Task: estimate the r2SCAN result for Ba6Fe8S15 [I4/m].
Answer: spacing between the uppermost valence band and the next one of like spin 0.00 eV

Q: What does r2SCAN+rVV10 give for K₂ErPuTe₄ [P2/m]?
A: The spacing between the uppermost valence band and the next one of like spin is 0.11 eV.

Q: What does r2SCAN+U give for NaCeCl₄ [P-1]?
A: The spacing between the uppermost valence band and the next one of like spin is 0.06 eV and the energy spacing ΔE between the α- and β-spin valence-band tops is 1.82 eV.

Task: estimate the r2SCAN result for BeAm₂Si₂O₇ [P-42₁m].
Answer: spacing between the uppermost valence band and the next one of like spin 0.00 eV

Q: What does r2SCAN+rVV10 give for 2H-VSe₂?
A: The spacing between the uppermost valence band and the next one of like spin is 0.39 eV.

Task: estimate the r2SCAN+U result for Sr2MnSnO6 [Fm-3m].
Answer: spacing between the uppermost valence band and the next one of like spin 0.00 eV

Task: estimate the r2SCAN+rVV10 result for KSrPuCl6 [P-31c].
Answer: spacing between the uppermost valence band and the next one of like spin 0.00 eV and energy spacing ΔE between the α- and β-spin valence-band tops 2.54 eV

Q: What does r2SCAN give for GdCdTiSbO7 [Imma]?
A: The spacing between the uppermost valence band and the next one of like spin is 0.01 eV.

Task: estimate the r2SCAN result for NaPdF₄ [P2₁/c].
Answer: spacing between the uppermost valence band and the next one of like spin 0.56 eV

Q: What does r2SCAN+rVV10 give for RbMnSb [P4/nmm]?
A: The spacing between the uppermost valence band and the next one of like spin is 0.00 eV.

Task: estimate the r2SCAN+rVV10 result for K₂LiUTe₄ [P2/m].
Answer: spacing between the uppermost valence band and the next one of like spin 0.01 eV

Task: estimate the r2SCAN+rVV10 result for C₁₄H₈Cl₂CuO₄ [P2₁/c].
Answer: spacing between the uppermost valence band and the next one of like spin 0.06 eV

Q: What does r2SCAN give for Ca2MnS3 [Pnma]?
A: The spacing between the uppermost valence band and the next one of like spin is 0.00 eV.

Task: estimate the r2SCAN result for Ca₇MnN₆ [Pbcn].
Answer: spacing between the uppermost valence band and the next one of like spin 0.00 eV

Task: estimate the r2SCAN+U result for CoTe₆O₁₃ [P-1].
Answer: spacing between the uppermost valence band and the next one of like spin 0.17 eV

Task: estimate the r2SCAN result for CsOsWO6 [Imma].
Answer: spacing between the uppermost valence band and the next one of like spin 0.05 eV